Task: estimate the r²SCAN+rVV10 result for a Fm3̄m NbC(100)/R3m InGaZnO₄(112̄0) junction.
Answer: shortest interfacial contact distance 2.07 angstrom and interface dipole potential -0.56 eV

Q: What does r²SCAN+rVV10 give for Rb₂PbZn₂S₄ (C2/m)?
A: The calculated lowest direct energy gap with spin–orbit effects is 1.87 eV.

Task: estimate the r2SCAN result for a neutral vacancy on the oxygen sublattice in IrTaO₄ (I4₁md).
Answer: total magnetic moment change ΔM upon vacancy formation 0.00 μB

Task: estimate the HSE06 result for KLi₂AcBi₂ (P3̄m1).
Answer: calculated direct band gap 1.39 eV, bandgap calculated with spin–orbit coupling (SOC) 0.43 eV and calculated lowest direct energy gap with spin–orbit effects 0.76 eV

Task: estimate the r²SCAN+rVV10 result for TaTe₅ (Cmcm).
Answer: lightness in the CIE L*a*b* color space 71, a* coordinate in CIELAB color space -1, CIE b* 0.00 and C* (CIELAB color) 1

Q: What does r²SCAN with HSE06 band edges give for a native astatine interstitial in GeAt₄O₁₂ (P1̄)?
A: The number of unpaired electrons in the +5 charge state is 0.00, the number of unpaired electrons in the +4 charge state is 1, the number of unpaired electrons in the +3 charge state is 0.00 and the number of unpaired electrons in the +1 charge state is 0.00.

Q: What does HSE06 give for LiInPaBr6 (P-31c)?
A: The calculated bandgap energy is 3.07 eV.

Task: estimate the r²SCAN + spin-orbit coupling result for TeSe₂ (R3̄m) (remark: The undoped crystal's own electrons and holes change the coefficient by 10 μV/K or more up to 10¹⁹ per cm³ at 300 K, up to 10²⁰ at 600 K and up to 10²⁰ at 900 K, and the second set's often at heavier doping and lower temperature too. Those values, of which some even have their sign reversed, hang on the gap, and on giving electrons and holes the same relaxation time. r2SCAN usually makes a gap too narrow. HSE06 gives these bands a gap of 0.25 eV).
Answer: undoped electrical conductivity over relaxation time along the a axis at 300 K 0.18 ×10¹⁸ per Ω m s, undoped electrical conductivity over relaxation time along the a axis at 600 K 1.6 ×10¹⁸ per Ω m s, undoped electrical conductivity over relaxation time along the a axis at 900 K 4.5 ×10¹⁸ per Ω m s, undoped electrical conductivity over relaxation time along the c axis at 300 K 0.16 ×10¹⁸ per Ω m s, undoped electrical conductivity over relaxation time along the c axis at 600 K 0.98 ×10¹⁸ per Ω m s and undoped electrical conductivity over relaxation time along the c axis at 900 K 2.2 ×10¹⁸ per Ω m s